garnet-type F$_{12}$Fe$_{2}$Li$_{3}$Na$_{3}$ | r2SCAN+U | field gradient Vzz (Na): -0.36 ×10²¹ V/m² | field gradient's asymmetry (Na): 0.76 | quadrupole coupling size (Na): 0.896 MHz | highest NQR line (Na): 0.489 MHz | field gradient Vzz (Li): -0.029 ×10²¹ V/m² | field gradient's asymmetry (Li): 0.00
IrMn$_{2}$RuSi$_{2}$Ti$_{2}$ (P$\bar{4}$m2, No. 115) | DFT (r2SCAN) | field gradient Vzz (Si): -0.52 ×10²¹ V/m² | field gradient's asymmetry (Si): 0.91
NbRu$_{6}$Sc$_{5}$ (Immm, No. 71) | DFT (r2SCAN) | field gradient Vzz (Nb): 0.65 ×10²¹ V/m² | field gradient's asymmetry (Nb): 0.81 | quadrupole coupling size (Nb): 5.01 MHz | highest NQR line (Nb): 0.788 MHz
O$_{15}$Sr$_{5}$Ti$_{4}$Zr (R$\bar{3}$m, No. 166) | DFT (r2SCAN) | field gradient Vzz (Zr): -2.48 ×10²¹ V/m² | field gradient's asymmetry (Zr): 0.00 | quadrupole coupling size (Zr): 10.6 MHz | highest NQR line (Zr): 3.17 MHz
GeLa$_{2}$MgO$_{6}$ (R$\bar{3}$, No. 148) | DFT (r2SCAN) | field gradient Vzz (La): 7.63 ×10²¹ V/m² | field gradient's asymmetry (La): 0.00 | quadrupole coupling size (La): 38.0 MHz | highest NQR line (La): 8.14 MHz | field gradient Vzz (Mg): 0.28 ×10²¹ V/m² | field gradient's asymmetry (Mg): 0.00
Cs$_{3}$F$_{7}$Y (Cm, No. 8) | DFT (r2SCAN) | field gradient Vzz (Y): 4.58 ×10²¹ V/m² | field gradient's asymmetry (Y): 0.06
C$_{4}$H$_{8}$CuF$_{2}$N$_{2}$O$_{2}$ (P2$_{1}$/c, No. 14) | r2SCAN+rVV10 | field gradient Vzz (N): -9.56 ×10²¹ V/m² | field gradient's asymmetry (N): 0.48 | quadrupole coupling size (N): 4.72 MHz | highest NQR line (N): 4.11 MHz | field gradient Vzz (Cu): -21.6 ×10²¹ V/m² | field gradient's asymmetry (Cu): 0.34
FeOSSr (P2$_{1}$/m, No. 11) | DFT (r2SCAN) | field gradient Vzz (Sr): 6.56 ×10²¹ V/m² | field gradient's asymmetry (Sr): 0.58 | quadrupole coupling size (Sr): 48.4 MHz | highest NQR line (Sr): 7.85 MHz | field gradient Vzz (Fe): 12.3 ×10²¹ V/m² | field gradient's asymmetry (Fe): 0.02
MgTi3V5O16 (P1) | r2SCAN+U | field gradient Vzz (Mg): 0.70 ×10²¹ V/m² | field gradient's asymmetry (Mg): 0.37 | quadrupole coupling size (Mg): 3.35 MHz | highest NQR line (Mg): 0.978 MHz
MgScZn$_{6}$ (Amm2, No. 38) | DFT (r2SCAN) | field gradient Vzz (Sc): -0.40 ×10²¹ V/m² | field gradient's asymmetry (Sc): 0.16 | quadrupole coupling size (Sc): 2.14 MHz | highest NQR line (Sc): 0.456 MHz | field gradient Vzz (Mg): 0.74 ×10²¹ V/m² | field gradient's asymmetry (Mg): 0.56
Cu$_{2}$Ga$_{2}$Mn$_{4}$N (P4/mmm, No. 123) | DFT (r2SCAN) | field gradient Vzz (Cu): -2.29 ×10²¹ V/m² | field gradient's asymmetry (Cu): 0.34 | quadrupole coupling size (Cu): 12.2 MHz | highest NQR line (Cu): 6.20 MHz | field gradient Vzz (Ga): 3.03 ×10²¹ V/m² | field gradient's asymmetry (Ga): 0.54
Al$_{2}$LaRh$_{2}$ (I4/mmm, No. 139) | DFT (r2SCAN) | field gradient Vzz (La): 0.64 ×10²¹ V/m² | field gradient's asymmetry (La): 0.00 | quadrupole coupling size (La): 3.17 MHz | highest NQR line (La): 0.678 MHz
Ga$_{7}$Ir$_{2}$Sc (I4/mmm, No. 139) | DFT (r2SCAN) | field gradient Vzz (Sc): -0.63 ×10²¹ V/m² | field gradient's asymmetry (Sc): 0.00 | quadrupole coupling size (Sc): 3.34 MHz | highest NQR line (Sc): 0.717 MHz
In2Rh3O8 (C2/m) | DFT (r2SCAN) | field gradient Vzz (In): -6.93 ×10²¹ V/m² | field gradient's asymmetry (In): 0.58 | quadrupole coupling size (In): 129 MHz | highest NQR line (In): 21.0 MHz
Ca2CuTeO6 (P21/c) | r2SCAN+U | field gradient Vzz (Ca): -2.58 ×10²¹ V/m² | field gradient's asymmetry (Ca): 0.58 | quadrupole coupling size (Ca): 2.55 MHz | highest NQR line (Ca): 0.527 MHz | field gradient Vzz (Cu): 22.7 ×10²¹ V/m² | field gradient's asymmetry (Cu): 0.03
AgF$_{6}$InNi (P$\bar{3}$1c, No. 163) | r2SCAN+U | field gradient Vzz (In): 5.74 ×10²¹ V/m² | field gradient's asymmetry (In): 0.00 | quadrupole coupling size (In): 107 MHz | highest NQR line (In): 17.9 MHz | field gradient Vzz (F): -7.79 ×10²¹ V/m² | field gradient's asymmetry (F): 0.48
Cu$_{6}$Pd$_{6}$Y (Immm, No. 71) | DFT (r2SCAN) | field gradient Vzz (Y): 2.60 ×10²¹ V/m² | field gradient's asymmetry (Y): 0.05
AlIr$_{2}$Li$_{2}$Mg$_{3}$ (P$\bar{4}$m2, No. 115) | DFT (r2SCAN) | field gradient Vzz (Li): 0.02 ×10²¹ V/m² | field gradient Vzz (Al): 0.29 ×10²¹ V/m² | field gradient's asymmetry (Al): 0.00 | quadrupole coupling size (Al): 1.03 MHz | highest NQR line (Al): 0.309 MHz
SrPt2SnGe (P4/nmm) | DFT (r2SCAN) | field gradient Vzz (Ge): -3.51 ×10²¹ V/m² | field gradient's asymmetry (Ge): 0.00 | quadrupole coupling size (Ge): 16.6 MHz | highest NQR line (Ge): 2.77 MHz
rubidium magnesium phosphate (Pnma, No. 62) | DFT (r2SCAN) | field gradient Vzz (Rb): 2.35 ×10²¹ V/m² | field gradient's asymmetry (Rb): 0.91 | quadrupole coupling size (Rb): 7.60 MHz | highest NQR line (Rb): 4.29 MHz | field gradient Vzz (Mg): -0.57 ×10²¹ V/m² | field gradient's asymmetry (Mg): 0.74
Ba$_{5}$Se$_{6}$Y (C2/m, No. 12) | r2SCAN+rVV10 | field gradient Vzz (Y): 0.21 ×10²¹ V/m² | field gradient's asymmetry (Y): 0.51
O$_{6}$RaSnTe (P312, No. 149) | DFT (r2SCAN) | field gradient Vzz (O): 10.3 ×10²¹ V/m² | field gradient's asymmetry (O): 0.64 | quadrupole coupling size (O): 6.39 MHz | highest NQR line (O): 1.80 MHz
C$_{2}$Sc$_{3}$Se$_{2}$Zr (P3m1, No. 156) | DFT (r2SCAN) | field gradient Vzz (Zr): 1.01 ×10²¹ V/m² | field gradient's asymmetry (Zr): 0.00 | quadrupole coupling size (Zr): 4.28 MHz | highest NQR line (Zr): 1.29 MHz
La$_{6}$ORh$_{2}$ (P2$_{1}$/c, No. 14) | DFT (r2SCAN) | field gradient Vzz (Rh): 13.0 ×10²¹ V/m² | field gradient's asymmetry (Rh): 0.21 | field gradient Vzz (O): -1.13 ×10²¹ V/m² | field gradient's asymmetry (O): 0.72 | quadrupole coupling size (O): 0.701 MHz | highest NQR line (O): 0.194 MHz
AgKO$_{6}$P$_{2}$ (P2$_{1}$/c, No. 14) | DFT (r2SCAN) | field gradient Vzz (K): -1.20 ×10²¹ V/m² | field gradient's asymmetry (K): 0.94 | quadrupole coupling size (K): 1.75 MHz | highest NQR line (K): 0.994 MHz | field gradient Vzz (Ag): 3.21 ×10²¹ V/m² | field gradient's asymmetry (Ag): 0.68
Pt6Cu5Al (Cmmm) | DFT (r2SCAN) | field gradient Vzz (Al): -1.01 ×10²¹ V/m² | field gradient's asymmetry (Al): 0.74 | quadrupole coupling size (Al): 3.57 MHz | highest NQR line (Al): 0.987 MHz
CuVZn$_{2}$ (P4/mmm, No. 123) | DFT (r2SCAN) | field gradient Vzz (V): 1.07 ×10²¹ V/m² | field gradient's asymmetry (V): 0.00 | quadrupole coupling size (V): 1.35 MHz | highest NQR line (V): 0.289 MHz | field gradient Vzz (Cu): 2.42 ×10²¹ V/m² | field gradient's asymmetry (Cu): 0.00
Cd$_{2}$MgSe$_{3}$ (Imm2, No. 44) | r2SCAN+rVV10 | field gradient Vzz (Mg): 0.136 ×10²¹ V/m² | field gradient's asymmetry (Mg): 0.90 | quadrupole coupling size (Mg): 0.656 MHz | highest NQR line (Mg): 0.176 MHz | field gradient Vzz (Cd): -0.36 ×10²¹ V/m² | field gradient's asymmetry (Cd): 0.59
O$_{6}$P$_{4}$S$_{4}$ (I$\bar{4}$c2, No. 120) | r2SCAN+rVV10 | field gradient Vzz (P): -8.69 ×10²¹ V/m² | field gradient's asymmetry (P): 0.03 | field gradient Vzz (S): 17.9 ×10²¹ V/m² | field gradient's asymmetry (S): 0.04 | quadrupole coupling size (S): 30.1 MHz | highest NQR line (S): 15.0 MHz
Pb2AsI (R-3m) | r2SCAN+rVV10 | field gradient Vzz (I): 14.9 ×10²¹ V/m² | field gradient's asymmetry (I): 0.00 | quadrupole coupling size (I): 247 MHz | highest NQR line (I): 74.2 MHz
AgAuAl (Cmcm) | DFT (r2SCAN) | field gradient Vzz (Ag): 3.51 ×10²¹ V/m² | field gradient's asymmetry (Ag): 0.37 | field gradient Vzz (Al): -0.45 ×10²¹ V/m² | field gradient's asymmetry (Al): 0.90 | quadrupole coupling size (Al): 1.60 MHz | highest NQR line (Al): 0.430 MHz
La2RhPtP2 (P-6m2) | DFT (r2SCAN) | field gradient Vzz (La): -5.29 ×10²¹ V/m² | field gradient's asymmetry (La): 0.00 | quadrupole coupling size (La): 26.3 MHz | highest NQR line (La): 5.64 MHz | field gradient Vzz (Rh): 13.0 ×10²¹ V/m² | field gradient's asymmetry (Rh): 0.00